Simulation summary

monoclinic ordered InSb0.5As0.5 (Cm) by DFT (PBEsol) => unit-cell volume 749.8 Å³, number of atoms in the cell 24, volume per atom 31.24 Å³
orthorhombic Sc12Co5Al (Immm) by DFT (PBEsol) => cell volume 663.8 Å³, number of atoms in the cell 36
tetragonal Cu4TiS4 (I-42m) by HSE06 hybrid DFT => conventional cell volume 638.6 Å³, number of formula units Z 4
triclinic PbV12O30 (P1) by r2SCAN+U => cell volume 537.1 Å³, number of atoms in the cell 43, volume per atom 12.49 Å³